PtCuAl3 (space group P3m1); PBEsol; density of states within about 0.2 eV of the Fermi energy 0.201 states/eV per atom; directionally averaged bare plasma frequency 5.378 eV; Drude plasma frequency for light polarized in the basal plane 5.630 eV; c-axis Drude plasma frequency 4.837 eV; direction-averaged resistivity scaling figure of merit (ρ_0λ) 16.11 10⁻¹⁶ Ω m²; basal-plane resistivity scaling figure of merit (ρ_0λ) 14.86 10⁻¹⁶ Ω m²
LaRu2P2 (space group I4/mmm); PW91; density of states within about 0.2 eV of the Fermi energy 0.549 states/eV per atom
alpha-Mg; PBEsol; density of states within about 0.2 eV of the Fermi energy 0.427 states/eV per atom; shear modulus (VRH average) 20.31 GPa; Hill-averaged Young's modulus 51.72 GPa; elastic tensor component C11 65.53 GPa; elastic tensor component C12 26.45 GPa; elastic tensor component C13 21.77 GPa; vs lab value: shear modulus 16.7 GPa (polycrystal, 99.9+% purity), Young's modulus 45 GPa (soft), C11 59.3 GPa (hexagonal, single crystal, 298 K), C12 26 GPa (hexagonal, single crystal), C13 21.7 GPa
ordered Ta0.5Nb0.5C (space group P4/mmm); LDA; density of states within about 0.2 eV of the Fermi energy 0.323 states/eV per atom; average v_F 8.729 10⁵ m/s
ordered Hf0.75Zr0.25N (11-20) surface (space group R-3m), 4.8 Å thick layer; PBE; density of states within about 0.2 eV of the Fermi energy 0.678 states/eV per atom
IrPtNi2Si4 (space group Pm), +1% uniaxial strain along [001], other dimensions held; PBEsol; density of states within about 0.2 eV of the Fermi energy 0.275 states/eV per atom; E_strain 1.130 meV/atom; axial stress under uniaxial loading (tensile positive) 2.789 GPa
NbRuAl2 (space group I-4m2); WC; density of states within about 0.2 eV of the Fermi energy 0.535 states/eV per atom; average v_F 3.710 10⁵ m/s
AlB2-type NbB2 (space group P6/mmm), +1% uniaxial strain along [0001], other dimensions held; PBEsol; density of states within about 0.2 eV of the Fermi energy 0.340 states/eV per atom; average v_F 8.219 10⁵ m/s; directionally averaged bare plasma frequency 8.504 eV; Drude plasma frequency for light polarized in the basal plane 8.461 eV; c-axis Drude plasma frequency 8.588 eV; direction-averaged resistivity scaling figure of merit (ρ_0λ) 6.014 10⁻¹⁶ Ω m²
Ta2VN3 (space group P-6), +1.6% uniaxial strain along [1-100]; PBEsol (remark: doubtful); density of states within about 0.2 eV of the Fermi energy 0.191 states/eV per atom
B2 PdMg; r2SCAN; density of states within about 0.2 eV of the Fermi energy 0.410 states/eV per atom; directionally averaged bare plasma frequency 7.793 eV; direction-averaged resistivity scaling figure of merit (ρ_0λ) 8.056 10⁻¹⁶ Ω m²
GeS (space group P-6m2); PBEsol; density of states within about 0.2 eV of the Fermi energy 0.304 states/eV per atom; average v_F 7.388 10⁵ m/s; directionally averaged bare plasma frequency 5.207 eV; Drude plasma frequency for light polarized in the basal plane 4.876 eV; c-axis Drude plasma frequency 5.813 eV; direction-averaged resistivity scaling figure of merit (ρ_0λ) 16.20 10⁻¹⁶ Ω m²
TaNb2C3 (010) surface (space group Immm), 8.9 Å thick layer; rev-vdW-DF2; density of states within about 0.2 eV of the Fermi energy 0.373 states/eV per atom
rock-salt NbC (space group Fm-3m), +3% biaxial strain in the (001) plane, other dimensions held; PBE; density of states within about 0.2 eV of the Fermi energy 0.400 states/eV per atom; average v_F 7.588 10⁵ m/s; directionally averaged bare plasma frequency 7.107 eV; Drude plasma frequency for light polarized in the basal plane 7.058 eV; c-axis Drude plasma frequency 7.205 eV; direction-averaged resistivity scaling figure of merit (ρ_0λ) 7.478 10⁻¹⁶ Ω m²
WGeSi (space group I4mm); rSCAN; density of states within about 0.2 eV of the Fermi energy 0.106 states/eV per atom
Hf2Cd (space group I4/mmm); PBE; density of states within about 0.2 eV of the Fermi energy 0.659 states/eV per atom; average v_F 3.626 10⁵ m/s
CV2 (space group P-3m1); LDA; density of states within about 0.2 eV of the Fermi energy 0.549 states/eV per atom; average v_F 2.276 10⁵ m/s